First-principles data

Crystal, Symmetry, System, Method, Remark, Result, observed
Y2Mg3, P4/mmm, -, r2SCAN, -, N_4d(EF) of Y in states/(eV·Y atom) 1.00, -
Ca2Bi2Se5, "P-3m1, No. 164", vacancy on the Bi sublattice (VBi), r²SCAN+rVV10 with HSE06 band edges, further charges may be stable, no-phonon line energy for hole trapping by the defect in charge state 0 1.03 eV; reorganisation energy λ for hole capture by a centre of charge 0 0.53 eV; average phonon energy ⟨ħω⟩ for hole trapping at a defect of charge 0 13 meV; Huang–Rhys factor (lower bound) for hole capture in the 0 charge state 41.6; classical hole capture barrier (q = 0) 0.12 eV; luminescence band maximum for radiative capture of a hole by the defect with charge 0 0.50 eV, -
c-Zr3N4, "I-43d, No. 220", -, r2SCAN, -, Raman shift Δν̃ of the most intense peak 292 cm^-1; percentage contribution of the strongest mode to the total integrated Raman intensity 58; scattering efficiency of the strongest Raman-active phonon 4300 ×10⁻⁹ per cm per sr; total Raman efficiency S_tot 7400 ×10⁻⁹ per cm per sr; directionally averaged high-frequency permittivity 11.24, -
BaCdSnP2, "R-3m, No. 166", temperature: 300, "Boltzmann equation in PET-MAD, on a structure that the potential relaxed and DFT didn't", -, "orientationally averaged κph at T = 300 K from the BTE with MLIP force constants 3.78 W m⁻¹ K⁻¹; MLIP-BTE average κ_lat at 300 K with no isotope scattering 3.95 W m⁻¹ K⁻¹; phonon ⟨Γ/ω⟩ at 300 K (MLIP, BTE) 1.28 %; κC/(κP + κC) at 300 K (phonon BTE, ML potential) 3.50 %; τ_4ph⁻¹/τ_tot⁻¹ for heat-carrying phonons at T = 300 K (machine-learned potential, Boltzmann equation) 15.1 %; phonon mean-free-path at a normalised accumulated thermal conductivity of 0.5 at 300 K (Peierls–Boltzmann equation, ML interatomic potential) 24.8 nm", -
CaAgAsO4, "Cmcm, No. 63", p-type conduction, HSE06 + SOC, -, absolute Seebeck coefficient S(T = 300 K) at doping level N = 1e+18 cm⁻³ 672 μV K⁻¹; absolute Seebeck coefficient S(T = 300 K) at doping level N = 1e+19 cm⁻³ 475 μV K⁻¹; absolute Seebeck coefficient S(T = 300 K) at doping level N = 1e+20 cm⁻³ 281 μV K⁻¹; absolute Seebeck coefficient S(T = 300 K) at doping level N = 1e+21 cm⁻³ 120 μV K⁻¹, -
NaCuSc2Cl8, "P-1, No. 2", -, r²SCAN + SOC, -, valence-band spin splitting 0.00 meV; α (VB spin splitting) 0.00 eV Å; CB spin splitting 0.00 meV; SOC-induced spin-splitting parameter α (conduction band) 0.00 eV Å, -
AgInO(SO4), C2/c, -, r2SCAN, -, conduction-band density-of-states effective mass 0.42 m0; conduction band effective density of states Nc at 300 K 6.8e+18 cm⁻³; splitting between the lowest and second-lowest conduction bands 2.92 eV; mh 6.2 m0; density-of-states mass md* for holes 6.2 m0; effective density of states in the valence band at 300 K 3.9e+20 cm⁻³, -
AuPbBi, "P3m1, No. 156", -, r2SCAN, -, lattice parameter a 4.482 Å; c-axis length 5.091 Å; crystal density 11.50 g/cc; mean distance to the closest neighbouring atom 2.863 Å; shortest Au nearest-neighbor distance 2.830 Å, -
Ir3Al4, R-3m, "neutral Al-on-Ir antisite (11-fold site), 28-atom cell", r2SCAN, -, mean outward relaxation of the nearest neighbours around the defect 0.075 Å; maximum host-atom displacement 0.302 Å, -
CsLiCoSe2, "I-4m2, No. 119", -, r²SCAN+rVV10, -, maximum spin moment within an atomic sphere 2.33 μ_B, -
ZnSnSbAs, Cc, -, r²SCAN+rVV10 shifted to the HSE06 gap, -, 589 nm refractive index for polarization 4° off the c-axis 3.86; nb(589 nm) 4.61; index of refraction at 589 nm approximately perpendicular to the bc-plane 4.79, -
MgCoF6, "R-3, No. 148", temperature: 600 K, r²SCAN+U, -, median MFP of heat-carrying phonons 14 nm; median group velocity of heat-carrying phonons 3.3 km s⁻¹; median τ of heat-carrying phonons 3.6 ps, -
Ga2Al4P5As, "Cm, No. 8", -, r2SCAN, -, lattice parameter a 12.90 Å; unit cell dimension b 3.890 Å; c-axis length 10.99 Å; crystal density 3.176 g/cc; mean distance to the closest neighbouring atom 2.371 Å; β (conventional cell) 115.2 deg, -
orthorhombic CuGeO3, Pmma, -, r2SCAN, -, E above hull 36 meV atom⁻¹; crystal binding energy relative to isolated atoms 4.62 eV per atom; crystal density 5.03 g/cc, density 5.1 g/cm³ (300 K)
"orthorhombic KO(010)/tetragonal SnO2(110) stack, coincidence cell 2", -, -, r²SCAN+rVV10 with HSE06 band edges, -, valence band lineup (KO measured from SnO2) 2.55 eV; conduction band lineup (KO measured from SnO2) 3.93 eV, -
CsNaTiF6, "Pbcm, No. 57", -, r²SCAN shifted to the HSE06 gap, -, static index of refraction (electronic only) 1.50; electronic dielectric constant 2.24; n at 589 nm 1.51; long-wavelength Δn 0.019; refractive-index anisotropy at 589 nm 0.021; νd 57, -
Lu2WO6, "P2/c, No. 13", "F dopant on an O site (FO), 4g site at (0.01, 0.14, 0.89), under growth conditions most favorable to the defect", r²SCAN with HSE06 band edges, further charges may be stable, formation energy at the VBM for charge state +1 -2.90 eV; formation energy at the VBM for charge state 0 0.66 eV, -
C26H38N6S2, P-1, -, HSE06, -, theoretical band gap 4.55 eV, -
Pa2MoSi2, "P4/mbm, No. 127", -, r2SCAN, -, imaginary dielectric function ε2 (interband only) at 0.5 eV 91; imaginary dielectric function ε2 (interband only) at 0.75 eV 57; imaginary dielectric function ε2 (interband only) at 1 eV 58; imaginary dielectric function ε2 (interband only) at 1.25 eV 38; imaginary dielectric function ε2 (interband only) at 1.5 eV 31; imaginary dielectric function ε2 (interband only) at 2 eV 25, -
YRh3Al2, "P6/mmm, No. 191", -, r2SCAN, -, theoretical band gap 0.00 eV, -
Fm-3m NaCl(100) on Pnma Ca2GeO4(100), -, -, r²SCAN+rVV10 with HSE06 band edges, -, valence band lineup (NaCl measured from Ca2GeO4) -0.499 eV; conduction band lineup (NaCl measured from Ca2GeO4) 0.733 eV, -
K3La3PuO8, "R-3m, No. 166", -, r2SCAN, -, E above hull 39 meV atom⁻¹; crystal binding energy relative to isolated atoms 5.66 eV per atom; crystal density 5.16 g/cc; formation energy with SOC -2.981 eV per atom, -
TaMo4Se10, "P1, No. 1", -, r²SCAN+rVV10, -, plasma frequency ωp 1.63 eV; rms band velocity at the Fermi level 2.57 ×10⁵ m/s; electrical resistivity times electron MFP 51.2 ×10⁻¹⁶ Ω m²; minimum unscreened plasma frequency 1.29 eV; largest intraband plasma frequency 2.14 eV; resistivity × MFP along the best axis 30.2 ×10⁻¹⁶ Ω m², -
La3Mo2N6, "I4/mmm, No. 139", -, r2SCAN, -, mean net atomic charge of La from Bader analysis 1.86 e; mean net atomic charge of Mo from Bader analysis 1.88 e; mean net atomic charge of N from Bader analysis -1.56 e, -
ScPdP (10-10), "P-62m, No. 189", 5.7 Å thick, HSE06, doubtful: it includes the strain energy of another functional's geometry, γ_surf 1.77 J/m2, -
Y8As3S4, "C2/m, No. 12", -, r2SCAN, -, elastic stiffness C46 0.0 GPa, -
Sr3SbAs, P21/c, -, r²SCAN+rVV10, -, main component Vzz of the EFG tensor at Sb -3.40 ×10²¹ V/m²; Sb-site field-gradient asymmetry parameter 0.70; Sb NQCC (absolute value) 44.7 MHz; highest NQR transition frequency for Sb 12.4 MHz; main component Vzz of the EFG tensor at As 5.26 ×10²¹ V/m²; As-site field-gradient asymmetry parameter 0.76, -
Cu5Cl7, "P-1, No. 2", -, r2SCAN, -, magnetic moment 0.17 μB per atom, -
Y2Ni3RuP4, "P-4m2, No. 115", -, r2SCAN, -, main component Vzz of the EFG tensor at Y 1.03 ×10²¹ V/m²; Y-site field-gradient asymmetry parameter 0.37; main component Vzz of the EFG tensor at Ru -7.57 ×10²¹ V/m²; Ru-site field-gradient asymmetry parameter 0.00; Ru NQCC (absolute value) 84.2 MHz; highest NQR transition frequency for Ru 25.3 MHz, -
rhombohedral perovskite LaNiO3, -, "neutral vacancy on the Ni sublattice (VNi), in the nickel-rich limit", r²SCAN+U, -, formation energy of the unrelaxed defect 5.25 eV; Δμ_tot -4 μ_B, -
Ba2Rh3PtSn4, "P-4m2, No. 115", -, r2SCAN, -, L* value 77; color coordinate a* 1; CIELAB b* 10; C* 10, -
Zr3VIn2C2, "P3m1, No. 156", -, r2SCAN, -, cell volume per atom 17.2 Å3/atom, -